{"formula": "rock-salt PbTe", "sg": "Fm-3m", "xc": "PBEsol", "unit cell volume [Å³]": 265.6, "number of formula units Z": 4, "volume per atom [Å³]": 33.20}